1. CrMn6N2Sn (P4/mmm): DFT (r2SCAN) R(450 nm) 45 %, R(550 nm) 50 %, R(633 nm) 51 %, R(650 nm) 51 %
2. NiS5Ta (Cmcm): r2SCAN+rVV10 second-order elastic constant C11 173 GPa, second-order elastic constant C12 14.7 GPa, second-order elastic constant C13 36.0 GPa, second-order elastic constant C22 38.2 GPa, second-order elastic constant C23 19.1 GPa, second-order elastic constant C33 178 GPa
3. GeO4Sr2 (I4/mmm), at 300 K: DFT (r2SCAN) phononic part of the thermal conductivity for heat flow along the crystallographic a axis 10 W/(m·K), κL,b 10 W/(m·K), lattice thermal conductivity along [001] 8.4 W/(m·K)
4. NpO5PTl (C2/c): r2SCAN+U abs(m_spin) on Np (SOC) 2.40 Bohr magnetons, spin contribution to the total magnetic moment with SOC 2.88 μB per formula unit